## PtThSe [P4/nmm]
DFT-r2SCAN results
magnetic moment: 0.00 μB per formula unit

## Ca$_{3}$ZnO$_{4}$ [Cm]
DFT-HSE06 results
net magnetic moment: 0.00 μB/formula unit

## CrCu$_{5}$ [Cm]
DFT-HSE06 results
total magnetic moment: 0.00 μB per formula unit

## AgGe$_{12}$Si$_{16}$As$_{3}$ [P1]
DFT-r2SCAN results
net magnetic moment per formula unit: 0.00 μB

## Ni$_{2}$MnSe$_{3}$ [P2$_{1}$/m]
r²SCAN+rVV10 results
net magnetic moment: 0.00 μB per formula unit

## CuMgGaTe$_{3}$ [Cm]
r²SCAN+rVV10 results
net moment per formula unit: 0.00 μB

## Ni$_{2}$VTe$_{2}$Se [P2$_{1}$/m]
r²SCAN+rVV10 results
net moment: 0.00 μB/formula unit

## delafossite PdCrO$_{2}$
DFT-PBEsol results
remark: in its own antiferromagnetic order
total magnetic moment: 0.00 μB/formula unit

## IrCo$_{3}$Ni$_{3}$ [R3m]
DFT-PBEsol results
remark: another spin order may be lower
net magnetic moment: 7.01 μB per formula unit

## LaIr2 [Fd-3m]
DFT-PBE results
magnetic moment: 0.00 μB per formula unit

## Ti$_{5}$Bi$_{4}$ [I4/m]
DFT-r2SCAN results
net moment: 5.50 μB per formula unit

## MnAl2 [P4/mmm]
DFT-HSE06 results
remark: other calculations of this phase find no net moment
net magnetic moment: 2.99 μB per formula unit